Calculated properties

PBEsol predicts that BaGaSnH (P3m1) has a Hill shear modulus of 32.31 GPa, a Young's modulus (Voigt–Reuss–Hill average) of 77.12 GPa, an elastic stiffness constant C11 of 109.4 GPa, an elastic stiffness constant C12 of 23.05 GPa and an elastic stiffness constant C13 of 22.26 GPa.
PET-MAD-S 1.6 (machine-learned potential) predicts that ScAl2Ru3 (P-3m1) has a Hill shear modulus of 82.98 GPa, a Young's modulus (Voigt–Reuss–Hill average) of 215.5 GPa, an ω_max(Γ) of the simulation cell of 306.9 cm^-1, a ΔE_mix vs. Pm-3m ScRu and Pm-3m AlRu of 13.15 meV atom⁻¹, a Voigt-Reuss-Hill Poisson ratio ν_VRH of 0.298 and a polycrystalline longitudinal sound velocity of 6.097 km/s.
PET-OMAD-S (machine-learned potential) predicts that SrSn (Cmcm) has a Hill shear modulus of 20.10 GPa, a Young's modulus (Voigt–Reuss–Hill average) of 50.22 GPa, a Voigt-Reuss-Hill Poisson ratio ν_VRH of 0.249, a polycrystalline longitudinal sound velocity of 3.432 km/s, a transverse elastic wave velocity in the polycrystal of 1.983 km/s and a θ_D from the mean sound velocity of 203.3 K.
PET-OMAD-S (machine-learned potential) gives w-BN (P63mc) a Hill shear modulus of 360.6 GPa, a Young's modulus (Voigt–Reuss–Hill average) of 813.9 GPa, an elastic stiffness constant C11 of 881.5 GPa, an elastic stiffness constant C12 of 163.6 GPa, an elastic stiffness constant C13 of 47.19 GPa and an elastic stiffness constant C33 of 1008 GPa. Experimentally, BN (cubic, F-43m) has a shear modulus of 409 GPa. Experimentally, BN (h-BN, P63/mmc) has a Young's modulus of 84 GPa (ceramic, 298 K).